Computed values

DFT-PBEsol predicts that YCuSnS3 [Ama2] has a formation energy of -1.1 eV/atom.
r²SCAN+rVV10 gives Cu5Ge2Sb5 [P3] (no spin) a formation energy of 0.1 eV/atom.
r²SCAN+U predicts that PrEuTiO₄ [#2] has a formation energy of -3.3 eV/atom.
DFT (r2SCAN) gives RbZnI₃ [#36] a formation energy of -1.3 eV/atom.
r²SCAN+rVV10 gives Y₂ScTe [#38] a formation energy of -0.7 eV/atom.
DFT (r2SCAN) predicts that LaCrSi₃ [#194] has a formation energy of -0.5 eV/atom.
DFT (r2SCAN) predicts that Ta₂W₃Mo [#65] has a formation energy of -0.1 eV/atom.
r²SCANh predicts that TiPoO₄ [#52] has a formation energy of -2.2 eV/atom.
r²SCAN+U gives Mn₇Ti(PO₄)₁₂ [#1] a formation energy of -2.1 eV/atom.
BEEF-vdW gives Ni₂CuAuSn₈ [#123] (superlattice, 1/1 stacking) (remark: doubtful: it includes the strain energy of another functional's geometry) a formation energy of 0.0 eV/atom.
r²SCAN+U predicts that CaCrP₂O₇ [#14] has a formation energy of -2.7 eV/atom.
hybrid DFT (HSE06) predicts that In₃AlN₂Sb₂ [#25] (remark: doubtful: it includes the strain energy of another functional's geometry) has a formation energy of 0.1 eV/atom.
vdW-DF2 gives Rb₂AuF [#166] a formation energy of -1.8 eV/atom.
DFT (r2SCAN) predicts that Np₂Ti₂O₅S₂ [#139] has a formation energy of -3.1 eV/atom.
r²SCAN+rVV10 gives La2OSe2 [Pnma] a formation energy of -2.9 eV/atom.
PET-OMat-S (machine-learned potential) gives Ir4Sb4TeSe3 [R3] a formation energy of -0.4 eV/atom.
DFT (LDA) predicts that Na₂AsF₅ [#107] has a formation energy of -2.5 eV/atom.
rev-vdW-DF2 gives an atomically thin sheet of Nb₂Se [#129] (1L) a formation energy of -0.5 eV/atom.
r²SCAN+rVV10 predicts that Ag3PtCl8 [C222] has a formation energy of -0.7 eV/atom.
DFT (r2SCAN) gives GdY₃S₆ [#11] a formation energy of -2.4 eV/atom.
DFT (r2SCAN) gives inverse perovskite Ca₃TlN a formation energy of -0.8 eV/atom.
DFT (r2SCAN) predicts that AgCu₂GeS₄ [#121] has a formation energy of -0.4 eV/atom.
DFT (r2SCAN) predicts that Sc2FeIn [P4/mmm] has a formation energy of -0.3 eV/atom.
SevenNet-0 (machine-learned potential) gives MgGdAg [#189] (remark: not the ground state) a formation energy of -0.3 eV/atom.